AgSn2GeSe4 [P2/m] was studied in r²SCAN, where its plasma frequency equals 3.51 eV, its square root of the mean-square Fermi velocity equals 6.38 ×10⁵ m/s, its figure of merit ρ0λ equals 26.4 ×10⁻¹⁶ Ω m², its ωp,min equals 3.30 eV, its maximum plasma frequency equals 3.85 eV and its product of bulk resistivity and mean free path (ρ0λ) along the optimal axis equals 21.7 ×10⁻¹⁶ Ω m². Within r2SCAN with HSE06 band edges, a potassium vacancy in K6O7Si2 [P2_1/c] (site 4e at 0.47 0.15 0.09) (remark: further charges may be stable) is found to have a zero-phonon line for electron capture in charge state 0 of 3.68 eV, a lattice relaxation energy for electron capture by the 0 charge state of 1.26 eV, a mean energy of the phonons coupled to electron capture by a center of charge 0 of 65 meV, a lower-bound estimate of the Huang–Rhys parameter S for electron trapping in charge state 0 of 19.4, a classical ΔEb for nonradiative electron capture at charge 0 of 1.16 eV and a luminescence band maximum for radiative capture of an electron by the defect with charge 0 of 2.42 eV. Within r²SCAN, Al2Ca3P4 [C2/c] is found to have a crystal density of 2.47 g/cm^3, a decomposition energy ΔEd (compound minus competing phases) of -35 meV/atom and a cohesive energy per atom of 4.19 eV atom⁻¹. Experimentally, it has a density of 2.474 g/cm³ (monoclinic, 200 K, calculated from X-ray cell). PdTe(211) surface [P4_2/m] was studied in r2SCAN+rVV10, where its γ_surf equals 0.70 J/m^2. BaCu2P4 [Fddd] was studied in GGA-PBEsol, where its V/N equals 18.2 Å^3/atom. Within r2SCAN+rVV10 with HSE06 band edges, selenium-site fluorine in CdSe2Zn [I-42d] (in the growth that favours it most) is found to have a formation energy (EF = Eg/2) of 0.88 eV. Co5HfSc4 [P4/mmm] was studied in r2SCAN with spin–orbit coupling, where its net spin magnetization equals 0.13 T. B6Yb [Pm-3m] was studied in revPBE, where its calculated band gap equals 0.00 eV. As measured, it has a band gap of 0.3 eV (approximate, B 2p to Yb 5d). C5H12ClN3O2 [P21] was studied in r2SCAN+rVV10, where its E_above_hull equals 89 meV/atom, its cohesive energy per atom equals 4.30 eV atom⁻¹ and its crystal density equals 1.56 g/cm^3. a-As42Te58 was studied in r2SCAN+rVV10 (remark: a learned potential made the glass), where its volumetric mass density equals 5.41 g/cm^3. Cu2HfMnS4 [I-42m] (-1% biaxial strain in the (010) plane) was studied in r2SCAN+rVV10, where its magnetic moment equals 0.00 μB/atom. Within r2SCAN+rVV10, Ca2Sb4ScZr [P2/m] is found to have a bulk modulus B0 of 57 GPa. Ag6Cu6Sb4TeSe12 [I-43m] was studied in r2SCAN+rVV10, where its ΔEf equals -0.11 eV atom⁻¹. Ba2Cu2F2STe [P4mm] was studied in r2SCAN with spin–orbit coupling, where its undoped a-axis Seebeck coefficient at 900 K equals -320 μV/K and its undoped thermopower at 900 K with ∇T along c equals -917 μV/K. Within HSE, CoLiSe2 [P-3m1] is found to have a calculated band gap of 1.10 eV. Cu2Mg4Pd [R-3m] was studied in r²SCAN, where its V/N equals 17.2 Å^3/atom. Within r²SCAN, the (010) surface of RbLiF2 [C2/c] (ending in 2 Li over F) is found to have a γ_surf of 0.35 J/m^2. In5Zn [Pmma] was studied in SCAN, where its electronic density of states near the Fermi level (within about 0.4 eV) equals 0.402 states/eV per atom. C3N2TaZr4 [R-3m] was studied in vdW-DF-C09, where its electronic density of states near the Fermi level (within about 0.2 eV) equals 0.232 states/eV per atom. Sr vacancy in Ruddlesden–Popper Sr3Ti2O7 [I4/mmm] (site 4e at 0 0 0.18, in the growth that favours it most) was studied in r2SCAN with HSE06 band edges, where its formation energy in the +3 charge state with the Fermi level at the valence band maximum equals 2.46 eV, its formation energy in the 0 charge state with the Fermi level at the valence band maximum equals 4.25 eV and its formation energy in the -2 charge state with the Fermi level at the valence band maximum equals 5.14 eV. Within PBEsol+U+V, FeMoO3 [C2/m] (element: Mo) is found to have an average Hubbard interaction ⟨U⟩ by the linear-response (LR) method of 4.70 eV, an average intersite interaction V with the ligands from linear-response theory of 1.06 eV and a d-projected weight at the valence-band maximum (VBM) within PBEsol+U+V of 63 %. Pt4Sb4Ti3 [I-42m] was studied in r²SCAN, where its high-frequency edge of the phonon DOS equals 280 cm⁻¹, its highest Γ-point LO phonon wavenumber equals 276 cm⁻¹, its mean vibrational frequency equals 164 cm⁻¹, its Debye temp. (from avg. phonon frequency) equals 315 K, its maximum phonon gap equals 32 cm⁻¹ and its ZPE equals 30.5 meV/atom. AgScSe5Zn3 [Pm] was studied in r2SCAN+rVV10, where its V/N equals 23.0 Å^3/atom. PdRh2Te6 [P-31m] was studied in r2SCAN+rVV10, where its plasma frequency equals 4.71 eV, its square root of the mean-square Fermi velocity equals 7.20 ×10⁵ m/s, its figure of merit ρ0λ equals 17.5 ×10⁻¹⁶ Ω m², its ωp,min equals 3.99 eV, its maximum plasma frequency equals 5.03 eV and its product of bulk resistivity and mean free path (ρ0λ) along the optimal axis equals 15.5 ×10⁻¹⁶ Ω m².